Simulation summary

Task: estimate the MS2 result for rock-salt zirconium nitride [Fm$\bar{3}$m].
Answer: unit cell volume (8 atoms) 95.79 Å³

Task: estimate the r2SCAN result for La$_2$CoGaO$_6$ [R$\bar{3}$].
Answer: unit cell volume (hexagonal axes) 341.1 Å³, number of formula units Z 3 and volume per atom 11.37 Å³

Task: estimate the r2SCAN result for Na$_2$HgPb [P6$_3$/mmc].
Answer: unit cell volume 229.5 Å³ and number of atoms in the cell 8

Q: What does PBEsol give for AlInTeS5 [P1]?
A: The unit cell volume is 202.0 Å³ and the number of atoms in the cell is 8.

Task: estimate the HSE06 result for IrCu$_6$ [P$\bar{1}$].
Answer: unit cell volume 86.34 Å³ and number of formula units Z 1

Task: estimate the HSE06 result for Hf$_6$PtAl$_2$ [P$\bar{6}$2m].
Answer: unit cell volume 182.7 Å³, number of formula units Z 1 and volume per atom 20.30 Å³

Task: estimate the r2SCAN+rVV10 result for rubidium tetrathioarsenate [I$\bar{4}$3m].
Answer: unit cell volume (Z = 2) 490.6 Å³

Q: What does rev-vdW-DF2 give for Ga2SbCl [P-6m2]?
A: The unit cell volume (8 atoms) is 228.8 Å³.